Simulation summary

Crystal  Space group  Method  Ratio of absorption cross-section to particle volume for a small sphere suspended in water at wavelengths of 400 to 700 nm [μm²/μm³]  Ratio of absorption cross-section to particle volume for a small sphere suspended in water at wavelengths of 700 to 1350 nm [μm²/μm³]
Ca1 Cu6 Ga4  P-6m2  r²SCAN  22  2.7